formula; space group; system; method; remark; result; measured
Mg2MnCl6; C2/m; sheet, 2 layers; HISS; -; net spin moment 0.6 μB per atom; -
germanium (Ge); -; -; HSE06+D3; -; θ_Debye 384 K; Debye temperature = 360 K (approximate value)
LiPd (101̄1) grown on SrV₂O₆ (001); -; -; r2SCAN+rVV10; -; "minimum atom–atom distance between film and substrate 1.78 Å; interfacial dipole -0.90 eV"; -
rhombohedral HgCd₂O₃; #166; -; r2SCAN + SOC; The undoped crystal's own electrons and holes change the coefficient by 10 μV/K or more up to 10¹⁹ per cm³ at 600 K and up to 10²⁰ at 900 K, and the second set's often at heavier doping and lower temperature too. Those values, of which some even have their sign reversed, hang on the gap, and on giving electrons and holes the same relaxation time. r2SCAN usually makes a gap too narrow. HSE06 gives these bands a gap of 1.35 eV; "intrinsic Saa(300 K) -414 μV K⁻¹; intrinsic Saa(600 K) -173 μV K⁻¹; intrinsic Saa(900 K) -102 μV K⁻¹; undoped thermopower at room temperature with ∇T along c -498 μV K⁻¹; undoped thermopower at 600 K with ∇T along c -241 μV K⁻¹; undoped thermopower at 900 K with ∇T along c -171 μV K⁻¹"; -